Compound, Symmetry, System, Theory, Remark, Result
a-Ta0.54Hf0.46O2.27, -, -, r2SCAN+rVV10, a learned potential made the glass, mass density (ρ) 8.399 g/cm^3; Young's modulus (Y) 116.724 GPa; ⟨CN_cation⟩ 6.006; average bond length 2.030 Å; energy of formation -3.323 eV/atom
AlSiTe3, P-31m, electrons, HSE06+SOC, -, maximum power factor per unit relaxation time (PF/τ) for Seebeck magnitudes ≥ 100 μV/K at room temperature 11 ×10¹⁰ W/(m K² s)
terbium nickel germanide Tb3NiGe2, Pnma, -, r2SCAN meta-GGA, -, G-modulus 47.5 GPa; Young's modulus (Y) 119 GPa; Poisson's ratio σ 0.26; calculated density 8.41 g/cm^3; incompressibility K 80.2 GPa; universal elastic anisotropy (A_U) 0.46
La2Th, I4/mmm, -, r2SCAN meta-GGA, -, Drude plasma energy ħΩ_p 4.48 eV; root-mean-square Fermi velocity 5.25 ×10⁵ m/s; ρλ 13.5 ×10⁻¹⁶ Ω m²; plasma frequency along the direction where it is lowest 4.24 eV; maximum Drude plasma frequency 4.60 eV; resistivity × MFP along the best axis 12.7 ×10⁻¹⁶ Ω m²
alpha-SnSe, -, -0.8% uniaxial deformation along [100], rVV10, -, lowest Γ-point phonon frequency excluding acoustic modes (imaginary reported as negative) 25.82 cm^-1
bismuth selenide BiSe2, C2/m, -, r2SCAN+SOC, "The undoped crystal's own electrons and holes change the coefficient by 10 μV/K or more up to 10¹⁸ per cm³ at 600 K and up to 10¹⁹ at 900 K, and the second set's often at heavier doping and lower temperature too. Those values hang on the gap, and on giving electrons and holes the same relaxation time. r2SCAN usually makes a gap too narrow. HSE06 gives these bands a gap of 0.70 eV", intrinsic S at room temperature along the principal axis with the smallest σ -535 μV K⁻¹; intrinsic S at T = 600 K along the principal axis with the smallest σ -348 μV K⁻¹; intrinsic S at T = 900 K along the principal axis with the smallest σ -259 μV K⁻¹
ordered Tl2Cd0.5Hg0.5SiTe4, P-42m, -, DFT-LDA, -, reciprocal of the direction-averaged inverse hole effective mass 0.582 mₑ
K2PbPaS4, P2/m, -, r2SCAN+rVV10, -, electron effective mass m_e* at 7° from a 3.8 mₑ; electron effective mass at 7° from the normal to the ab plane 24 mₑ
La4SbAs2Se, P2/m, -, r2SCAN+rVV10, -, interband imaginary permittivity ε″ at 3 eV 7.9; interband imaginary permittivity ε″ at 5 eV 7.6
Pm-3m PrHg(100) on Pnma GeS(001), -, -, r2SCAN+rVV10, -, shortest film–substrate distance 2.79 Å; interface dipole Δ -1.07 eV
barium beryllium uranium sulfide BaBeUS4, P21/m, -, r2SCAN meta-GGA, -, average Bader volume of Ba 26.5 Å^3; average Bader volume of Be 1.9 Å^3; average Bader volume of U 19.4 Å^3; average Bader volume of S 28.2 Å^3
YPd2Sn intermetallic, P63/mmc, -, r2SCAN meta-GGA, -, electronic DOS at the Fermi energy 0.45 per eV per atom